Calculated properties

Calculations on CaY2Te4 (space group P2/m, no. 10) with r²SCAN+rVV10 and r²SCAN yield a mean energy of the longitudinal polar phonons of 24 meV.
Calculations on Pd4Pt2Ag (space group R-3m, no. 166) with r²SCAN yield a Pd–Pd nearest-neighbor distance of 2.75 Å, an Ag–Ag nearest-neighbor distance of 2.77 Å and a Pt–Pt nearest-neighbor distance of 2.77 Å.
Calculations on Na4Li8Sn3Sb (space group Pm-3m, no. 221) with r²SCAN yield a bulk elastic modulus of 28 GPa.
Calculations on F-43m InP(100) on F-43m InAs(100), fit 4 with r²SCAN+rVV10 with HSE06 band edges yield a valence band offset E_v(film) − E_v(substrate) of -0.38 eV.
With r²SCAN+rVV10, we obtain for Cs2PtI2Br4 (space group I4/mmm, no. 139) a first-neighbor distance r(Pt–Br) of 2.49 Å, a first-neighbor distance r(Pt–I) of 2.69 Å and a first-neighbor distance r(Cs–Br) of 3.80 Å.
Calculations on LiBaCeTe3 (space group Cmcm, no. 63) with r²SCAN+rVV10 yield a Ce-site μ_spin magnitude (incl. SOC) of 1.04 μ_B.
With r²SCAN+rVV10 with HSE06 band edges, we obtain for a vacancy on the Se sublattice in Ga2SbSe4 (space group P4/nnc, no. 126) a ZPL (h⁺ capture at q = -2) of 1.27 eV, a lattice relaxation energy for hole capture by the -2 charge state of 0.48 eV, an average vibrational quantum for hole capture by a center of charge -2 of 15 meV, a lower limit on the Huang–Rhys factor for hole capture by a center of charge -2 of 32.6, a classical barrier height E_b for nonradiative h⁺ capture at q = -2 of 0.32 eV and a peak emission energy E_em for hole capture at charge -2 (if radiative) of 0.79 eV.
Calculations on NaMg2(SO3)2(OH)·H2O (space group P-1) with r²SCAN+rVV10 yield a mean Na Bader volume of 9.0 Å^3, a mean Mg Bader volume of 4.7 Å^3, a mean H Bader volume of 1.8 Å^3, a mean S Bader volume of 13.8 Å^3 and a mean O Bader volume of 15.2 Å^3.
With r²SCAN+U shifted to the HSE06 gap, we obtain for Mn3Fe2Nb(PO4)6 (space group P1, no. 1) a theoretical optical absorption onset relative to E_g of 0.65 eV, a direct absorption onset at α = 10 μm⁻¹ of 4.54 eV, a 589 nm absorption coefficient due to k-conserving transitions of 0.13 per μm and a η_max of an ideal 0.5 μm thick solar cell (direct transitions only) of 11.0 %.
Calculations on a F-on-O substitution in Ca3WO6 (space group R-3, no. 148) (frac. coords [0.03, 0.19, 0.4], Wyckoff symbol 18f) with HSE (remark: further charges may be stable) yield a trap level E_t − E_v (+/0) of 4.09 eV and a trap depth E_c − E_t (+/0) of 0.78 eV.
Calculations on Cu2CdSnS2Te2 (space group Fmm2, no. 42) with LDA (remark: without LO-TO splitting) yield a maximum zone-center phonon frequency (no LO-TO splitting) of 288 cm-1.
Calculations on a H interstitial defect in Bi2MgO5 (space group Pbca, no. 61) with DD-RSH-CAM (remark: further charges may be stable) yield a trap level E_t − E_v (+/−) of 1.93 eV and a trap depth E_c − E_t (+/−) of 0.46 eV.
Calculations on Zr2PdCu2 (space group P4/mbm, no. 127) with r²SCAN yield an unscreened plasma frequency of 3.64 eV, an rms Fermi velocity ⟨v_F²⟩^(1/2) of 3.20 ×10⁵ m/s, a ρ·λ of 12.5 ×10⁻¹⁶ Ω m², a lowest plasma frequency ω_p of 2.96 eV, a highest plasma frequency ω_p in any direction of 4.70 eV and a ρλ product along the best axis of 7.69 ×10⁻¹⁶ Ω m².
With r²SCAN+rVV10 shifted to the HSE06 gap, we obtain for Rb4Ce3USe8 (space group R-3m, no. 166) a refractive index n (λ → ∞) of 2.30, an electronic dielectric constant of 5.30, a n(589 nm) of 2.21, a long-wavelength birefringence of 0.214, a Δn at 589 nm of 0.004 and a direct absorption onset at α = 1 μm⁻¹ of 1.23 eV.
With r²SCAN+U, we obtain for TlNpCl6 (space group P-31c, no. 163) a net magnetic moment μ of 0.25 μB/atom.
With linear response in PBEsol, we obtain for TbYSe2 (space group R-3m) an electron-phonon coupling strength of 0.73.